Calculations on monoclinic Na2U3Se8 in C2/m with r2SCAN+rVV10 yield a first-neighbor distance r(U–Se) of 2.72 Å and a first-neighbor distance r(Na–Se) of 2.96 Å. Calculations on trigonal YSiTe3 in P-31m (at a temperature of 300 K) with r2SCAN+rVV10 yield a frequency ω at which the normalized cumulative κ_L reaches 50% of 32 cm^-1 and a frequency ω at which the normalized cumulative κ_L reaches 90% of 66 cm^-1. Calculations on monoclinic yttrium orthoniobate in C2/m with HSE06+BSE yield a ground-state direct-exciton binding energy of 1.136 eV, a lowest optically allowed excitonic transition energy of 4.417 eV and a BSE refractive index at 589 nm of 2.117. With r2SCAN with HSE06 band edges, we obtain for Li on Zn's site in Zn3O(SO4)2 in P21/m (site 2e at 0.37 0.25 0.26) (remark: further charges may be stable) a zero-phonon energy for electron capture at a centre of charge 0 of 4.30 eV, a relaxation energy for electron capture in charge state 0 of 1.40 eV, an average vibrational quantum for electron capture by a centre of charge 0 of 56 meV, a S (Huang–Rhys, lower bound) for e⁻ capture at q = 0 of 25.2, a classical electron capture barrier ΔE_b (initial charge 0) of 1.50 eV and a luminescence peak if a centre of charge 0 captures an electron radiatively of 2.90 eV. With r2SCAN with HSE06 band edges, we obtain for Li(Mg) in rhombohedral ordered MgSe0.5S0.5 in R-3m (at the defect's most favorable μ limit) (remark: further charges may be stable) a defect formation energy E^f for a mid-gap Fermi level of -0.38 eV. With HSE06 hybrid DFT, we obtain for monoclinic ordered Sr0.5Ca0.5O2 in C2/m a calculated lowest direct band-gap energy E_dir of 4.391 eV. With r2SCAN meta-GGA, we obtain for tetragonal Ba2PdAu7 in P-4m2 an imaginary part of the dielectric constant due to interband transitions at 0.5 eV of 54, an imaginary part of the dielectric constant due to interband transitions at 0.75 eV of 38, an imaginary part of the dielectric constant due to interband transitions at 1 eV of 43, an imaginary part of the dielectric constant due to interband transitions at 1.25 eV of 24, an imaginary part of the dielectric constant due to interband transitions at 1.5 eV of 15 and an imaginary part of the dielectric constant due to interband transitions at 2 eV of 12. Calculations on monoclinic AsPO5 in C2/c with r2SCAN shifted to the HSE06 gap yield a direct absorption onset at α = 1 μm⁻¹ of 5.21 eV, a calculated absorption onset energy minus bandgap of 0.41 eV, a direct absorption onset at α = 10 μm⁻¹ of 5.70 eV, an optical absorption coefficient for vertical transitions at a wavelength of 589 nm of 0.00 per μm and a η_max of an ideal 0.5 μm thick solar cell (direct transitions only) of 0.0 %. Calculations on tetragonal LaCrFeC2 in I-4m2 with r2SCAN meta-GGA yield an imaginary part of the dielectric constant due to interband transitions at 0.5 eV of 37, an imaginary part of the dielectric constant due to interband transitions at 0.75 eV of 36, an imaginary part of the dielectric constant due to interband transitions at 1 eV of 32, an imaginary part of the dielectric constant due to interband transitions at 1.25 eV of 25, an imaginary part of the dielectric constant due to interband transitions at 1.5 eV of 22 and an imaginary part of the dielectric constant due to interband transitions at 2 eV of 16. Calculations on Rb2AcBiS4 in P2/m (at 4 GPa) with r2SCAN meta-GGA yield a lowest zone-centre optic mode frequency (negative when imaginary) of 27.97 cm^-1, a mean high-frequency relative permittivity of 5.394 and a n_avg (long-wavelength limit, mean over directions) of 2.323. With r2SCAN meta-GGA, we obtain for cubic CoNi7 in Fm-3m a vibrational free energy F_vib at T = 50 K of 40 meV per atom, a vibrational free energy F_vib at T = 100 K of 38 meV per atom, a vibrational free energy F_vib at T = 200 K of 25 meV per atom, a vibrational free energy F_vib at T = 298 K of 3 meV per atom, a vibrational free energy F_vib at T = 600 K of -108 meV per atom and a vibrational free energy F_vib at T = 1000 K of -314 meV per atom. With HSE06 hybrid DFT, we obtain for N on S's site next to interstitial H in 2H-MoS2 in P63/mmc (remark: shallow levels aren't counted) a stable charge state for all Fermi levels in the gap of 0 e. With r2SCAN+rVV10, we obtain for Sc31As10S30 in P-1 a density of 3.51 g/cm^3, a signed distance to the hull of all other phases (positive above) of 39 meV per atom, an energy of cohesion of 5.58 eV atom⁻¹ and a total DOS at the Fermi energy of 0.17 per eV per atom. Calculations on Te(Sb) in orthorhombic Ba2InSbSe5 in Cmc2_1 with HSE06 hybrid DFT (remark: By its imaginary polar vibration the perfect crystal would distort at 0 K, and these numbers are for the undistorted form) yield a (+1/-1) charge transition level above the VBM of 0.88 eV and a (+1/-1) charge transition level below the CBM of 0.59 eV. With PET-MAD-S 1.6 (machine-learned potential), we obtain for stannite-type Cu2ZnGeTe4 (under uniaxial strain of +0.75% in the [100] direction) a lowest zone-centre optic mode frequency (negative when imaginary) of 59.63 cm^-1. Calculations on K2BaCd2O4 in C2/m with HSE06 hybrid DFT yield a calculated minimum direct energy gap of 2.77 eV and a calculated band gap including spin-orbit coupling of 2.75 eV.